* Ruddlesden–Popper Sr3Ti2O7 [I4/mmm, #139], La_{Sr}, crystallographic site 4e, x/a = 0, y/b = 0, z/c = 0.18: r²SCAN with HSE06 band edges (remark: Its formation energy is below zero at every Fermi level, so either the crystal takes up this defect in bulk, or a competing phase that would limit it isn't listed) transition level ε(+/0) measured from the VBM 3.44 eV, transition level ε(+/0) measured down from the CBM 0.00 eV
* ordered Hg0.5Zn0.5S [Cm, #8], Fe_{Zn}, 2a (0.49, 0, 0.48): HSE06 transition level ε(+/0) measured from the VBM 0.48 eV, transition level ε(+/0) measured down from the CBM 1.04 eV
* Zn3TeS2 [Cc, #9], Al_{Zn}, 4a (0, 0.08, 0): HSE06 transition level ε(+/0) measured from the VBM 2.55 eV, transition level ε(+/0) measured down from the CBM 0.03 eV
* Cu2CdSiTeSe3 [Cm, #8], In_{Cd}: DD-RSH-CAM transition level ε(+/0) measured from the VBM 1.44 eV, transition level ε(+/0) measured down from the CBM 0.34 eV, transition level ε(0/-) measured from the VBM 1.62 eV, transition level ε(0/-) measured down from the CBM 0.16 eV